{"compound": "AuInSnSe3", "space_group": "No. 63", "method": "r2SCAN+rVV10", "remark": "without LO-TO splitting", "ω_max(Γ) [cm⁻¹]": 224}
{"compound": "tetragonal double perovskite Sr2CdWO6", "space_group": "No. 87", "method": "r2SCAN shifted to the HSE06 gap", "refractive index at 589 nm (E ⊥ c)": 2.11, "refractive index along the c axis at 589 nm": 2.12}
{"compound": "Zr3NbN", "space_group": "Pm-3m", "method": "r²SCAN", "CIELAB lightness L*": 79, "a* value": 3, "b* coordinate in CIELAB colour space": 1, "metric chroma C*_ab": 3}
{"compound": "Ge3Sb4O12", "space_group": "No. 220", "system": "p-type conduction", "method": "HSE06 + spin-orbit coupling", "Seebeck coefficient at 300 K and a carrier concentration of 1e+18 cm⁻³ [μV K⁻¹]": 678, "Seebeck coefficient at 300 K and a carrier concentration of 1e+19 cm⁻³ [μV K⁻¹]": 480, "Seebeck coefficient at 300 K and a carrier concentration of 1e+20 cm⁻³ [μV K⁻¹]": 284, "Seebeck coefficient at 300 K and a carrier concentration of 1e+21 cm⁻³ [μV K⁻¹]": 99}
{"compound": "La2CoPd", "space_group": "No. 38", "method": "r²SCAN", "T_MFA [K]": 406}
{"compound": "Y2MnPt4As3", "space_group": "No. 115", "method": "SevenNet-l3i5 (machine-learned potential)", "formation energy per atom [eV/atom]": -0.8}
{"compound": "Pb(OH)I", "space_group": "No. 62", "method": "HSE", "calculated bandgap energy [eV]": 3.7}
{"compound": "amorphous Ge–Sb–Te (25 at.% Ge, 43 at.% Sb and 32 at.% Te)", "method": "r2SCAN with HSE06's shift", "remark": "a learned potential made the glass; this method failed a lab check: Tauc gap, between like materials", "calculated Tauc bandgap E_g [eV]": 0.232}
{"compound": "Rb2CdZnP2", "space_group": "No. 187", "method": "r2SCAN+rVV10", "EFG tensor eigenvalue V_zz for Rb [×10²¹ V/m²]": -4.96, "quadrupole asymmetry parameter for rubidium": 0.00, "abs(C_Q) for Rb [MHz]": 16.0, "highest-frequency Rb NQR line [MHz]": 8.01, "EFG tensor eigenvalue V_zz for Cd [×10²¹ V/m²]": 29.9, "quadrupole asymmetry parameter for cadmium": 0.00}
{"compound": "Pt6TlSn", "space_group": "No. 123", "method": "r²SCAN", "imaginary part of the interband dielectric function at 0.5 eV": 15, "imaginary part of the interband dielectric function at 0.75 eV": 30, "imaginary part of the interband dielectric function at 1 eV": 35, "imaginary part of the interband dielectric function at 1.25 eV": 30, "imaginary part of the interband dielectric function at 1.5 eV": 44, "imaginary part of the interband dielectric function at 2 eV": 42}
{"compound": "amorphous SiPTiOx (Si:P:Ti = 54:30:16)", "method": "r2SCAN+rVV10", "remark": "a learned potential made the glass", "minimum thermal conductivity at 300 K (Cahill-Pohl model) [W/(m K)]": 0.98, "Cahill–Pohl κ_min in the high-temperature limit [W/(m K)]": 1.1, "v_L [km s⁻¹]": 5.24, "shear sound velocity [km s⁻¹]": 3.17}
{"compound": "NbRuSi", "space_group": "No. 107", "method": "r²SCAN", "density ρ [g/cm3]": 8.550, "average nearest-neighbour interatomic distance [Å]": 2.539, "lattice parameter a [Å]": 2.922, "lattice parameter c [Å]": 10.10, "⟨d⟩ from the Nb site to its 14 NNs [Å]": 2.887}
{"compound": "MgCdGe2As4", "space_group": "No. 82", "system": "Al_Ge defect, Wyckoff position 2b at (0, 0, 0.5)", "method": "HSE", "(0/1−) acceptor level above the valence band [eV]": 0.02, "(0/1−) acceptor level below the conduction band [eV]": 1.09}
{"compound": "ZrSb", "space_group": "No. 198", "method": "GGA-PBEsol", "bulk elastic modulus [GPa]": 116}
{"compound": "film of Fm-3m copper(111) on Fm-3m lithium antimonide (111)", "method": "r2SCAN+rVV10", "shortest distance across the interface [Å]": 2.32, "interface dipole [eV]": 2.34}
{"compound": "Mg5Bi2", "space_group": "C2/c", "method": "r2SCAN+rVV10", "CIELAB lightness L*": 84, "a* value": 2, "b* coordinate in CIELAB colour space": -2, "metric chroma C*_ab": 3}